crystal	symmetry	method	calculated least direct gap [eV]
Ca2AsN3	C2/m, No. 12	hybrid DFT (HSE06)	1.62